Calculated properties

According to DFT-PBEsol, Ti4AuC2As (P-6m2) (+4.5% uniaxial strain along [11-20]) has a density of states within about 0.2 eV of the Fermi level of 0.610 states/eV per atom, an energy relative to the unstrained cell of 10.11 meV/atom and a uniaxial stress, positive in tension of 6.664 GPa. According to r2SCAN+rVV10, Pt2La3 (R-3m, #166) has a wavelength (dip in reflectance) of 400 nm and a reflectance (dip in reflectance) of 17 %. At the DFT-PBEsol level, CrCuSrS3 (Cmcm, #63) (120° spin-spiral state) shows a mean distance to the nearest neighbour of 2.402 Å. At the HSE06 with spin–orbit coupling level, CB electrons in Rb2O2 (Immm, #71) shows a Seebeck coefficient at 900 K (doping 1e+18 per cm³) of -648 μV/K, a Seebeck coefficient at 900 K (doping 1e+19 per cm³) of -450 μV/K, a Seebeck coefficient at 900 K (doping 1e+20 per cm³) of -255 μV/K and a Seebeck coefficient at 900 K (doping 1e+21 per cm³) of -86 μV/K.